Simulation summary

Rb2LiAuH6 [I4/mmm, No. 139] was studied in HSE06, where its cell volume V equals 330.1 Å³, its number of formula units Z equals 2 and its volume per atom equals 16.51 Å³.

Within HSE03, Cd2HgSSe2 [P3m1, No. 156] is found to have a unit cell volume (6 atoms) of 168.3 Å³ and a volume per atom of 28.04 Å³.

Sr2AuSn [Amm2, No. 38] was studied in MACE-MPA-0 (machine-learned potential) (remark: doubtful: it relaxed to a cell whose proportions differ from the given one's by over 8%), where its cell volume equals 265.5 Å³, its number of formula units Z equals 2 and its volume per atom equals 33.19 Å³.

Within HSE03, PdMg5 [P-62m, No. 189] is found to have a cell volume V of 118.0 Å³ and a number of formula units Z of 1.

LaIrP [I41md, No. 109] was studied in vdW-DF-cx, where its conventional cell volume (Z = 4) equals 245.1 Å³ and its volume per atom equals 20.42 Å³.

Within r2SCAN, quadruple perovskite YCu3Fe4O12 [Im-3, No. 204] is found to have a conventional cell volume of 386.0 Å³ and a number of atoms in the cell of 40.

SrWF6 [R-3m, No. 166] was studied in LDA, where its unit cell volume (hexagonal axes) equals 300.8 Å³ and its number of atoms in the cell equals 24.

LiInSnTe3Se [P1] was studied in WC, where its unit cell volume (Z = 1) equals 223.9 Å³ and its volume per atom equals 31.99 Å³.